First-principles data

Q: What does r2SCAN and r2SCAN+rVV10 give for tetragonal AgIn$_{4}$GaSe$_{8}$ (space group P$\bar{4}$2m)?
A: The highest linear electro-optical (Pockels) coefficient is 5.59 pm/V, the largest EO figure of merit n³r is 107 pm/V and the largest electro-optic n³r normalised to the permittivity along the field is 9.70 pm/V.

Q: What does r2SCAN meta-GGA give for BiRhSe (space group P213)?
A: The highest linear electro-optical (Pockels) coefficient is 1.71 pm/V, the largest EO figure of merit n³r is 241 pm/V, the largest electro-optic n³r normalised to the permittivity along the field is 6.88 pm/V and the RI is 5.202.

Q: What does r2SCAN meta-GGA give for triclinic Ba$_{3}$WO$_{6}$ (space group P$\bar{1}$)?
A: The highest linear electro-optical (Pockels) coefficient is 0.00 pm/V, the largest EO figure of merit n³r is 0.00 pm/V and the largest electro-optic n³r normalised to the permittivity along the field is 0.00 pm/V.

Q: What does r2SCAN meta-GGA give for BaSnSi3O9 (space group P-6c2)?
A: The highest linear electro-optical (Pockels) coefficient is 1.01 pm/V, the largest EO figure of merit n³r is 4.66 pm/V and the largest electro-optic n³r normalised to the permittivity along the field is 0.65 pm/V.

Task: estimate the r2SCAN meta-GGA result for monoclinic Cs$_{2}$CdV$_{2}$O$_{6}$Cl$_{2}$ (space group Cm).
Answer: highest linear electro-optical (Pockels) coefficient 3.64 pm/V, largest EO figure of merit n³r 20.7 pm/V and largest electro-optic n³r normalised to the permittivity along the field 2.21 pm/V

Task: estimate the r2SCAN and r2SCAN+rVV10 result for wurtz-kesterite Ag$_{2}$CdSnS$_{4}$.
Answer: highest linear electro-optical (Pockels) coefficient 4.56 pm/V, largest EO figure of merit n³r 79.6 pm/V and largest electro-optic n³r normalised to the permittivity along the field 8.37 pm/V

Task: estimate the r2SCAN and r2SCAN+rVV10 result for Al2BiSb (space group I-42d).
Answer: highest linear electro-optical (Pockels) coefficient 2.36 pm/V, largest EO figure of merit n³r 98.1 pm/V and largest electro-optic n³r normalised to the permittivity along the field 7.33 pm/V

Task: estimate the r2SCAN meta-GGA result for Ag2TeS3 (space group Cc).
Answer: highest linear electro-optical (Pockels) coefficient 9.22 pm/V, largest EO figure of merit n³r 178 pm/V and largest electro-optic n³r normalised to the permittivity along the field 17.6 pm/V

Q: What does r2SCAN and r2SCAN+rVV10 give for Se (space group C2221)?
A: The highest linear electro-optical (Pockels) coefficient is 3.91 pm/V, the largest EO figure of merit n³r is 81.9 pm/V and the largest electro-optic n³r normalised to the permittivity along the field is 10.8 pm/V.

Q: What does r2SCAN and r2SCAN+rVV10 give for orthorhombic ScInSe$_{3}$ (space group Cmc2$_{1}$)?
A: The highest linear electro-optical (Pockels) coefficient is 2.02 pm/V, the largest EO figure of merit n³r is 57.1 pm/V and the largest electro-optic n³r normalised to the permittivity along the field is 2.88 pm/V.

Q: What does r2SCAN meta-GGA give for tetragonal Zn$_{2}$GeSiAs$_{4}$ (space group I$\bar{4}$)?
A: The highest linear electro-optical (Pockels) coefficient is 3.80 pm/V, the largest EO figure of merit n³r is 161 pm/V and the largest electro-optic n³r normalised to the permittivity along the field is 11.7 pm/V.

Q: What does r2SCAN and r2SCAN+rVV10 give for orthorhombic HgGeSe (space group Pmn2$_{1}$)?
A: The highest linear electro-optical (Pockels) coefficient is 8.35 pm/V, the largest EO figure of merit n³r is 460 pm/V and the largest electro-optic n³r normalised to the permittivity along the field is 18.6 pm/V.